compound & space group & method & states at the Fermi level per eV per atom of its element (Ti 3d) & states at the Fermi level per eV per atom of its element (Nb 4d) & states at the Fermi level per eV per atom of its element (V 3d) & states at the Fermi level per eV per atom of its element (B 2p) \\
\hline
Ti2Nb2VB6 & Cmmm, No. 65 & DFT-r2SCAN & 0.43 & 0.31 & 0.50 & 0.040 \\